First-principles data

- MgZrN2 (I41/amd): DFT-r2SCAN conventional cell volume (Z = 4) 183.0 Å³, volume per atom 11.44 Å³
- monoclinic HfZr₂S₂Te₄ (Cm): r²SCAN+D3(BJ) conventional cell volume (18 atoms) 513.0 Å³, volume per atom 28.50 Å³